First-principles data

With DFT (r2SCAN), we obtain for a Zn_Ga center (7-fold site) in monoclinic Cu2Ga7Y3 [C2/m] (1 of 21 replaced) an energy of substitution of 0.20 eV.

Calculations on tetragonal ordered Hf0.75Ti0.25Fe [P4/mmm] with DFT (r2SCAN) yield a ⟨V_Bader⟩(Hf) of 13.5 Å^3, a ⟨V_Bader⟩(Ti) of 10.2 Å^3 and a ⟨V_Bader⟩(Fe) of 16.8 Å^3.

With r2SCAN shifted to the HSE06 gap with spin–orbit coupling, we obtain for monoclinic N3NpSr [C2/m] a theoretical blueshift of the absorption onset from the bandgap of 0.01 eV, a direct optical absorption onset E_onset at 10 μm⁻¹ of 1.07 eV, an optical absorption coefficient for vertical transitions at a wavelength of 589 nm of 26 per μm and an ideal solar cell efficiency η (thickness L = 0.5 μm, direct absorption) of 31.2 %.

With DFT (r2SCAN), we obtain for Rb3ZrF7 [Cm] a theoretical Eg (direct) of 6.81 eV.

Calculations on Zr2Si on Si(001), with segregated Sn with r2SCAN with HSE06 band edges (remark: this method failed its lab check) yield a Schottky barrier height for electrons of 0.35 eV and a Schottky barrier height for holes of 0.76 eV.

Calculations on orthorhombic CeCs2Pd3S6 [Fmmm] with r2SCAN+rVV10 yield a Bader partial charge averaged over Cs sites of 0.83 e, a Bader partial charge averaged over Ce sites of 1.90 e, a Bader partial charge averaged over Pd sites of 0.29 e and a Bader partial charge averaged over S sites of -0.74 e.

With MS1, we obtain for tetragonal strontium chromate [I4_1/a] (remark: doubtful: it includes the strain energy of another functional's geometry) a formation energy of -2.35 eV per atom. Experimentally, SrCrO4 (monoclinic, P21/c) has a formation enthalpy of -2.479 eV/atom.

With r2SCAN+rVV10, we obtain for orthorhombic B2Se6Sr [Cmce] a Vzz(Sr) of 4.13 ×10²¹ V/m², a (Vxx − Vyy)/Vzz at the Sr site of 0.73, a Sr quadrupolar coupling magnitude of 30.5 MHz, a highest Sr NQR frequency of 4.86 MHz, a Vzz(B) of -0.29 ×10²¹ V/m² and a (Vxx − Vyy)/Vzz at the B site of 0.93.